Calculated properties

At the PET-OMAD-S (machine-learned potential) level, Na2BeGeP2 (P3m1) shows a unit-cell volume (Z = 1) of 116.2 Å³.
According to PBEsol, cubic LiAg2Cd (Fm-3m) has a cell volume of 269.6 Å³ and a number of formula units Z of 4.